Calculated properties

Task: estimate the PBEsol result for SnSi6C (P3m1, no. 156) (pressure: 15 GPa).
Answer: lowest optical phonon frequency at Γ (imaginary shown as negative) -46.70 cm⁻¹

Task: estimate the PBEsol result for ScZrRuPt (F-43m, no. 216).
Answer: lowest optical phonon frequency at Γ (imaginary shown as negative) 111.8 cm⁻¹

Task: estimate the PBEsol result for Sc2GaN3 (I4/mmm, no. 139).
Answer: lowest optical phonon frequency at Γ (imaginary shown as negative) 61.25 cm⁻¹

Q: What does PBEsol give for ZrCoZn (Cmcm, no. 63) (+1.6% uniaxial deformation along [001], cell otherwise fixed)?
A: The lowest optical phonon frequency at Γ (imaginary shown as negative) is 130.3 cm⁻¹.

Q: What does PBEsol give for YPtP (P-6m2, no. 187)?
A: The lowest optical phonon frequency at Γ (imaginary shown as negative) is 64.92 cm⁻¹.

Q: What does PET-MAD-S 1.6 (machine-learned potential) give for Pd6BiTe2 (I4mm, no. 107)?
A: The lowest optical phonon frequency at Γ (imaginary shown as negative) is 41.01 cm⁻¹.

Q: What does r2SCAN give for delafossite AgInO2 (R-3m, no. 166)?
A: The lowest optical phonon frequency at Γ (imaginary shown as negative) is 80.80 cm⁻¹.

Task: estimate the r2SCAN result for MnP (Cmcm, no. 63).
Answer: lowest optical phonon frequency at Γ (imaginary shown as negative) -129.0 cm⁻¹